Simulation summary

CrTh$_{2}$TiN$_{6}$ in R3; r2SCAN; ρ: 8.95 g cm⁻³; energy relative to competing phases: 142 meV per atom; cohesive energy per atom: 6.23 eV per atom
Rb3AgCl4 in Pm-3m; PBEsol; ε$_{∞}$ (isotropic average): 3.022; polarization-averaged long-wavelength refractive index: 1.738; optical anisotropy Δn (n$_{e}$ − n$_{o}$): 0.000
BaIn2Te4 in Cccm, temperature: 300; Boltzmann equation in PET-MAD, on a structure that the potential relaxed and DFT didn't; relative coherence contribution to the lattice thermal conductivity at 300 K (BTE, machine-learned potential): 6 %; MLIP-BTE ratio of four-phonon to total scattering for heat-conducting modes at T = 300 K: 9 %; thermal-conductivity-weighted median phonon mean free path at 300 K from the BTE with a machine-learning interatomic potential: 23.1 nm
KFe$_{2}$P$_{2}$ in I4/mmm, double counting: fixed, kelvin: 600; PBEsol+DMFT at 600 K with a fixed double counting; percentage of magnetic-ion-derived states at the poorer edge of the DMFT gap E$_{g}$, reported as 0 if E$_{g}$ is zero or set by a wide band: 0.0 %
zinc-blende BP (110) surface in F-43m, 16.0 Å thin film; rev-vdW-DF2; surface ionisation energy: 5.69 eV
YTiPt$_{2}$ in Fm-3m; PBE; calculated band-gap energy: 0.00 eV
Ba2YAlO5 in P21/m; G0W0 with spin-orbit coupling; calculated band-gap energy: 5.79 eV
rock-salt NbC; PBEsol; B$_{0}$: 322 GPa [experiment: bulk modulus = 320 GPa (298 K, isothermal)]
ErHg in Pm-3m; PBE; ρ: 12.16 g cm⁻³; energy relative to competing phases: -198 meV per atom; density of states at the Fermi energy: 0.81 per eV per atom
K2Ti5C3O4 in R-3m; r2SCAN; ρ: 4.37 g cm⁻³; energy relative to competing phases: 39 meV per atom; cohesive energy per atom: 6.20 eV per atom; density of states at the Fermi energy: 0.18 per eV per atom
Mg$_{2}$Pd in Pnma; PBE; ΔE$_{f}$: -0.52 eV per atom
CeNiGe in F-43m; r2SCAN; calculated band-gap energy: 0.38 eV
TiWN$_{2}$ in R-3m, cell parameters taken from TiNbN$_{2}$; PBEsol; N(E) within ~0.2 eV of E$_{F}$: 0.542 states/eV per atom; average Fermi velocity: 6.111 10⁵ m/s
SrHBr in P4/nmm; r²SCAN+rVV10; hole effective mass in the heaviest direction: 1.82 m₀; splitting between the top two valence bands at the VBM: 0.45 eV; smallest splitting between the lowest and next conduction bands near the conduction band minimum: 0.74 eV; smallest energy separation to the next band among states near the valence band maximum: 0.28 eV; averaged effective mass of the heavier carrier type (electron or hole): 0.92 m₀; mean effective mass ratio max(m$_{e}$*, m$_{h}$*)/min(m$_{e}$*, m$_{h}$*): 1.77
Li$_{2}$CaMg$_{3}$ in P6/mmm; r2SCAN; ΔE$_{f}$: -0.02 eV per atom
Sc$_{2}$O$_{2}$Se in I4/mmm, at p = 5 GPa; PBE; cell volume per atom: 14.3 Å3/atom